Computed values

Calculations on Fr₄CdP₂ (R3̄m) (temperature: 300) with r2SCAN+rVV10 yield a share of the heat-carrying phonons' scattering that is by four-phonon collisions at 300 K by the Boltzmann equation in r2SCAN of 15 % and a free path beyond which half of the heat is carried at 300 K by the Boltzmann equation in r2SCAN of 13.2 nm.
With r²SCAN, we obtain for SrPtRh₂O₆ (Cmcm) (temperature: 300) a share of the heat-carrying phonons' scattering that is by four-phonon collisions at 300 K by the Boltzmann equation in r2SCAN of 7 % and a free path beyond which half of the heat is carried at 300 K by the Boltzmann equation in r2SCAN of 57.4 nm.
Calculations on AlRhO₃ (P6₃/mmc) (temperature: 300, grain: 20) with r²SCAN yield a share of the heat-carrying phonons' scattering that is by four-phonon collisions at 300 K by the Boltzmann equation in r2SCAN of 2 % and a free path beyond which half of the heat is carried at 300 K by the Boltzmann equation in r2SCAN of 118.3 nm.